DFT results

## Mn1 Ni1 (Amm2)
DFT-LDA results
volume of the conventional unit cell (4 atoms): 41.73 Å³

## FeCo3Ni3 (R3m)
GGA-PBEsol results
volume of the conventional unit cell (hexagonal axes): 220.3 Å³
number of atoms in the cell: 21
volume per atom: 10.49 Å³

## Ga1 Hf4 Pd1 (I422)
HISS results
volume of the conventional unit cell (12 atoms): 237.3 Å³
volume per atom: 19.78 Å³

## HfVInN (P-3m1)
GGA-PBEsol results
volume of the conventional unit cell (Z = 2): 117.8 Å³

## B1 N1 (P6̄m2)
DFT-LDA results
volume of the conventional unit cell: 34.00 Å³
number of formula units Z: 2

## Ag1 Au1 Ba1 Ge1 Sn1 (C2)
MS-PBEl results
volume of the conventional unit cell: 246.4 Å³
number of atoms in the cell: 10

## Au1 Ga1 Y1 (C2/m)
SevenNet-0 (machine-learned potential) results
volume of the conventional unit cell: 253.8 Å³
number of formula units Z: 4
volume per atom: 21.15 Å³

## benitoite-type BaSi₄O₉
SevenNet-l3i5 (machine-learned potential) results
volume of the conventional unit cell: 355.1 Å³
number of formula units Z: 2

## Co2PBi (P-6m2)
DFT-LDA results
volume of the conventional unit cell: 58.70 Å³
number of atoms in the cell: 4
volume per atom: 14.68 Å³

## Fe4 Ge2 Ti1 V1 (R3̄m)
r²SCAN results
volume of the conventional unit cell (hexagonal axes): 290.2 Å³
number of formula units Z: 3
volume per atom: 12.09 Å³

## H1 Lu1 Mo1 O5 (P2₁/c)
r²SCAN results
volume of the conventional unit cell: 379.5 Å³
number of atoms in the cell: 32
volume per atom: 11.86 Å³

## As1 Cu1 O2 (P4mm)
GGA-PBEsol results
volume of the conventional unit cell (Z = 1): 47.02 Å³